Calculated properties

MnRhZnGa (F-43m); r²SCAN; μ_Mn 3.73 μ_B; μ_Rh 0.15 μ_B; μ_Zn -0.04 μ_B; μ_Ga -0.07 μ_B
SrRu3O12 (R3c); r²SCAN; μ_Ru 0.25 μ_B
CuV2(P2O7)2 (P2_1/c); r2SCAN+U; μ_Cu -0.68 μ_B; μ_V 1.52 μ_B
Na2Cr2AsSe6 (C2/m); r²SCAN; μ_Cr 2.82 μ_B
Ni5CoBr12 (C2/m); r2SCAN+U+rVV10; μ_Co 2.66 μ_B
VFePd2 (P4/mmm); r²SCAN; μ_V -2.13 μ_B; μ_Fe 3.14 μ_B; μ_Pd 0.10 μ_B
NaSr2PuO6 (P2_1/c); r2SCAN+U; μ_Pu 1.23 μ_B
PaVCo2H6 (R-3m); r²SCAN; μ_Pa 0.24 μ_B; μ_V 0.84 μ_B; μ_Co 1.19 μ_B
Cs2MnCr3F12 (R-3m); r2SCAN+U; μ_Mn -4.26 μ_B; μ_Cr 2.67 μ_B
Cu2MnS3 (C2/m); r²SCAN; μ_Mn 3.60 μ_B
Na3AlCr2S6 (C2/m); r²SCAN; μ_Al 0.04 μ_B; μ_Cr 2.80 μ_B
Cs4CeTh3S8 (R-3m); r2SCAN+rVV10; μ_Ce 1.07 μ_B; μ_Th 0.03 μ_B